Simulation summary

r2SCAN predicts that MnCo in Pm3̄m has a cell volume V (Z = 1) of 22.94 Å³.
r2SCAN gives Hf₃ZrZn₂N₂ in Cm a volume of the unit cell of 248.5 Å³ and a number of atoms in the cell of 16.
r2SCAN+rVV10 predicts that Ge₃InGaTe₆ in R3m has a volume of the unit cell (hexagonal axes) of 922.0 Å³ and a number of formula units Z of 3.
r2SCAN gives hashemite (barium chromate) a unit-cell volume (Z = 4) of 369.8 Å³ and a volume per atom of 15.41 Å³.
PET-MAD-S 1.6 (machine-learned potential) predicts that cinnabar-type cadmium telluride has a volume of the conventional unit cell of 188.2 Å³ and a number of formula units Z of 3.
PET-OMat-S (machine-learned potential) predicts that Nb₄AlGeC₂ in P6̄m2 has a cell volume V (8 atoms) of 117.7 Å³ and a volume per atom of 14.72 Å³.
HSE06 gives Na₂SiN₂ in Ibam a volume of the unit cell of 248.6 Å³, a number of atoms in the cell of 20 and a volume per atom of 12.43 Å³.
r2SCAN+D3(BJ)-ATM+SOC gives Sc₆Bi₂SbS₃ in C2/m a conventional cell volume (24 atoms) of 512.6 Å³.
GFN1-xTB (tight binding) predicts that ZrTi₃Se₈ in P4̄m2 has a volume of the conventional unit cell of 275.6 Å³ and a number of formula units Z of 1.
r2SCAN gives gadolinium sesquicarbide in I4̄3d a unit cell volume (Z = 8) of 580.8 Å³.
PET-OMat-S (machine-learned potential) predicts that CdMoF₆ in R3̄ (remark: doubtful: it relaxed to a cell whose proportions differ from the given one's by over 8%) has a conventional cell volume (hexagonal axes, Z = 3) of 406.1 Å³.
PBE gives pyrite iridium ditelluride a unit cell volume (Z = 4) of 279.8 Å³ and a volume per atom of 23.32 Å³.
r2SCAN gives KAgO₂ in Pmmm a volume of the conventional unit cell of 62.68 Å³, a number of formula units Z of 1 and a volume per atom of 15.67 Å³.
PBEsol predicts that Cu₃Co in Pm3̄m has a cell volume of 44.47 Å³ and a number of formula units Z of 1.
r2SCAN predicts that ScV2O4 in P31 has a unit cell volume of 229.9 Å³ and a number of atoms in the cell of 21.
r2SCAN predicts that Zr₅TiC₆ in C2/m has a volume of the conventional unit cell of 302.9 Å³ and a number of atoms in the cell of 24.